Simulation summary

RPBE predicts that PtCdPb (space group F-43m) has a volume of the conventional unit cell (12 atoms) of 303.0 Å³ and a volume per atom of 25.25 Å³.
DFT (PBE) predicts that Li2SnWO6 (space group R3, No. 146) has a volume of the conventional unit cell (hexagonal axes) of 322.8 Å³ and a number of formula units Z of 3.
r2SCAN meta-GGA predicts that V3Mo3Si2 (space group R32) has a volume of the conventional unit cell (hexagonal axes) of 326.7 Å³ and a number of atoms in the cell of 24.
HSEsol gives Ag4LaY (space group F-43m, No. 216) a volume of the conventional unit cell (Z = 4) of 525.2 Å³.
r2SCAN meta-GGA gives K2B2S7 (space group C2/c, No. 15) a volume of the conventional unit cell (44 atoms) of 1012 Å³ and a volume per atom of 23.01 Å³.
r2SCAN+rVV10 gives BaSe11O23 (space group Pc) a volume of the conventional unit cell of 1059 Å³ and a number of formula units Z of 2.
HISS gives Ag2GaBO4 (space group I-4) a volume of the conventional unit cell (Z = 2) of 178.3 Å³.
DFT-LDA predicts that ZrC2 (space group P6/mmm, No. 191) has a volume of the conventional unit cell of 27.35 Å³, a number of atoms in the cell of 3 and a volume per atom of 9.116 Å³.
r2SCAN meta-GGA gives TaMo7Ge8Si8 (space group P4mm, No. 99) a volume of the conventional unit cell of 362.9 Å³, a number of formula units Z of 1 and a volume per atom of 15.12 Å³.
DFT (PBE) gives Nb5C2N3 (space group Immm, No. 71) a volume of the conventional unit cell (20 atoms) of 220.0 Å³.
r2SCAN+rVV10 predicts that PdRuIr2Te8 (space group P-1, No. 2) has a volume of the conventional unit cell of 275.3 Å³ and a number of atoms in the cell of 12.
r2SCAN meta-GGA gives AgFe3CrSe5 (space group Cm, No. 8) a volume of the conventional unit cell (Z = 4) of 878.4 Å³.
GFN1-xTB (tight binding) gives PbSi3C4 (space group P-43m) a volume of the conventional unit cell of 99.38 Å³, a number of formula units Z of 1 and a volume per atom of 12.42 Å³.
r2SCAN meta-GGA predicts that Sr2HfSnO6 (space group P21/c, No. 14) has a volume of the conventional unit cell (20 atoms) of 269.2 Å³.
r2SCAN meta-GGA gives ordered GeS0.5Te0.5 (space group P4/mmm, No. 123) a volume of the conventional unit cell of 93.07 Å³ and a number of atoms in the cell of 4.
optB88-vdW predicts that TaMo3 (space group P2/m, No. 10) has a volume of the conventional unit cell (Z = 1) of 65.20 Å³ and a volume per atom of 16.30 Å³.
r2SCAN meta-GGA gives NaRhSi2O6 (space group C2/c, No. 15) a volume of the conventional unit cell (Z = 4) of 429.2 Å³.
DFT (PBEsol) predicts that SrLuCuS3 (space group Cmcm) has a volume of the conventional unit cell (Z = 4) of 488.2 Å³ and a volume per atom of 20.34 Å³.
HSE06 hybrid DFT gives InSb2 (space group P-3m1, No. 164) a volume of the conventional unit cell (3 atoms) of 86.63 Å³ and a volume per atom of 28.88 Å³.
HSE06 hybrid DFT predicts that Ta5Mo2 (space group C2/m, No. 12) has a volume of the conventional unit cell (Z = 2) of 241.3 Å³.
GFN1-xTB (tight binding) predicts that SiSn (space group Cm, No. 8) has a volume of the conventional unit cell of 297.6 Å³ and a number of formula units Z of 8.
AM05 predicts that Na4Zn (space group I4/mmm, No. 139) has a volume of the conventional unit cell (10 atoms) of 295.7 Å³ and a volume per atom of 29.57 Å³.
r2SCAN meta-GGA predicts that Sr4Ru3O12 (space group Pmn21) has a volume of the conventional unit cell of 970.5 Å³ and a number of atoms in the cell of 76.
BEEF-vdW gives monoclinic CoGe (space group C2/m, No. 12) a volume of the conventional unit cell (16 atoms) of 216.0 Å³.